First-principles data

With GGA-PBEsol, we obtain for SnCuF₆ (space group P1̄) (remark: other calculations of this phase find no net moment) a total magnetic moment of 1.00 μB per formula unit.
With GGA-PBE, we obtain for Mn₂RbS₄ (space group P2/m) a total magnetic moment of 5.00 μB per formula unit.
Calculations on Ga₂Ni₂Li₄Ge (space group P3m1) with r²SCAN yield a total magnetic moment of 0.00 μB per formula unit.
Calculations on FeCoLa₂Sr₂O₈ (space group Pm) with r²SCAN+U yield a total magnetic moment of 0.00 μB per formula unit.
Calculations on Cr₂VO₆H₃ (space group Pmn2₁) with r²SCAN+U+rVV10 yield a total magnetic moment of 0.00 μB per formula unit.
Calculations on FeMnAs (space group P6̄2m) with r²SCAN yield a total magnetic moment of 0.00 μB per formula unit.
Calculations on Ca2YAs2 (space group R-3m) with r²SCAN yield a total magnetic moment of 0.00 μB per formula unit.
Calculations on Ni₂BaB₂C₂ (space group I4/mmm) with GGA-PBE yield a total magnetic moment of 0.00 μB per formula unit.
Calculations on AuPd₂Lu (space group P4₂/mmc) with r²SCAN yield a total magnetic moment of 0.00 μB per formula unit.
With GGA-PBE, we obtain for Mo₂TiN₃ (space group P6₃/mmc) a total magnetic moment of 0.00 μB per formula unit.
With r²SCAN+rVV10, we obtain for Pd₂SrP₂ (space group I4/mmm) a total magnetic moment of 0.00 μB per formula unit.
Calculations on BiNdO₂Br₂ (space group P4mm) with r²SCAN+D4 (remark: 4f moments left out) yield a total magnetic moment of 0.00 μB per formula unit.
Calculations on Sc₆TeSe₃ (space group P2₁/m) with r²SCAN+rVV10 yield a total magnetic moment of 0.00 μB per formula unit.
With r²SCAN, we obtain for CrCaOTe (space group Pmn2₁) a total magnetic moment of 0.38 μB per formula unit.
Calculations on rock-salt ScSe (space group Fm3̄m) with r²SCAN yield a total magnetic moment of 0.00 μB per formula unit.
Calculations on In₅Hf₃ (space group Cmmm) with r²SCAN yield a total magnetic moment of 0.00 μB per formula unit.